DFT results

TaNbN2 (space group P-6m2, #187), gap: HSE06
functional: an index that was given by hand
remark: with an index that was given by hand
mask's difference in best focus between two pitches: 5.1 nm
thickness for an optical density of 3 at 193 nm: 36 nm
contrast of the mask's dense lines: 95.7 %
film's refractive index n at 193 nm: 2.89
film's extinction coefficient k at 193 nm: 2.80

MgSnSb2 (space group I-42d), gap: own
functional: Meep, on r2SCAN+rVV10
mask's difference in best focus between two pitches: 14.2 nm
contrast of the mask's dense lines: 92.3 %

La2PtO4 (space group I4/mmm, #139), gap: HSE06
functional: an index that was given by hand
remark: with an index that was given by hand
mask's difference in best focus between two pitches: 14.9 nm
thickness for an optical density of 3 at 193 nm: 177 nm
contrast of the mask's dense lines: 100 %
film's refractive index n at 193 nm: 2.20
film's extinction coefficient k at 193 nm: 0.59

Nb3Mo5 (space group Im-3m, #229), gap: HSE06
functional: an index that was given by hand
remark: with an index that was given by hand
mask's difference in best focus between two pitches: 12.9 nm
thickness for an optical density of 3 at 193 nm: 28 nm
contrast of the mask's dense lines: 89.6 %
film's refractive index n at 193 nm: 1.15
film's extinction coefficient k at 193 nm: 3.76